Computed values

Calculations on Ba2TaO4 (I4/mmm, no. 139) (under 2 GPa pressure) with BLYP yield a D(E) averaged from about 0.2 eV below to about 0.2 eV above EF of 0.383 states/eV per atom.

With r2SCAN+rVV10, we obtain for K3IBr2 (P-3m1, no. 164) an electron effective mass mn* (density of states) of 0.38 m_e, an effective density of states in the conduction band at 300 K of 5.8e+18 cm⁻³, an energy separation between the two lowest conduction bands of 1.30 eV, a hole mass of 2.8 m_e, a density-of-states mass md* for holes of 5.4 m_e and a VB effective density of states at 300 K of 3.1e+20 cm⁻³.

Calculations on 3R-NbSe2 (R3m) (-0.5% biaxial strain in the (0001) plane) with PBEsol+DMFT yield a maximum long-time d-shell magnetic moment in the paramagnetic phase of 0.269 Bohr magnetons, a largest instantaneous d-electron local moment of 1.712 Bohr magnetons and a quasi-particle mass in units of the bare band mass of 1.193.

Calculations on Ag2Pd2RhO6 (C2/m, no. 12) with r2SCAN meta-GGA yield a ρλ product along the least favorable axis of 86.4 ×10⁻¹⁶ Ω m².

With r2SCAN+rVV10, we obtain for C10H16CdN2O4S4 (P-1, no. 2) a shear modulus of elasticity of 6.3 GPa, an E of 16.7 GPa, a ν of 0.32, a crystal density of 1.98 g/cm3, a modulus of hydrostatic compression of 14.1 GPa and a universal elastic anisotropy (AU) of 3.2.

With r2SCAN+rVV10, we obtain for a Cr substitutional on Mo (Cr(Mo)) (15-fold site) in Mo4Ni3 (Cmmm, no. 65) (site fraction 1/16) (remark: doubtful: it includes the strain energy of another functional's geometry) a substitution energy E_sub of 0.19 eV.

With r2SCAN meta-GGA, we obtain for DyMnGe (Pnma, no. 62) (remark: 4f moments left out) a d ln μ/d ln V of the magnetic moment μ of 0.58 and a modulus of hydrostatic compression of 82.2 GPa.

With r2SCAN meta-GGA, we obtain for Hf2TiAl (P4/mmm) a heat of formation of -0.24 eV atom⁻¹.

Calculations on Zr5In3 (Cmmm, no. 65) with r2SCAN meta-GGA yield a calculated bandgap energy of 0.00 eV.

With r2SCAN, against HSE06's band edges, we obtain for a Ni interstitial (Ni(i)) in Sc2O3 (R-3c, no. 167) a donor ionisation energy (EC − ED) of 1.82 eV and a deepest defect transition level, from the nearer of the VBM and CBM of 2.19 eV.

Calculations on Cu2B2SSe3 (Pc, no. 7) with r2SCAN meta-GGA yield a heat of formation of -0.25 eV atom⁻¹.

With r2SCAN+rVV10, we obtain for a-Al0.55Hf0.34Mg0.11O1.5N0.08 (remark: a learned potential made the glass) a mass per unit volume of 5.877 g/cm3, an E of 152.784 GPa, an average cation coordination number of 5.197, a mean bond length ⟨d⟩ of 1.960 angstrom and a ΔEf of -3.281 eV atom⁻¹.

Calculations on Co2Al2Ge (P-3m1, no. 164) with r2SCAN meta-GGA yield a minimum Co–Ge interatomic distance of 2.38 angstrom and a minimum Co–Al interatomic distance of 2.45 angstrom.

Calculations on Ag2MgSnCl6 (R3, no. 146) with HSE06 hybrid DFT yield a calculated bandgap energy of 4.24 eV.

Calculations on TaMn4Ru (F-43m, no. 216) ((111)-plane biaxial strain: +1%) with HSE06 hybrid DFT yield a lowest zone-center optical phonon frequency (negative if imaginary) of 150.5 cm^-1.

With r2SCAN meta-GGA, we obtain for Y2Pt3AgGa4 (P-4m2) a C11 of 153 GPa, a C12 of 106 GPa, a C13 of 117 GPa, a C33 of 174 GPa, a C44 of 39.2 GPa and a C66 of 26.2 GPa.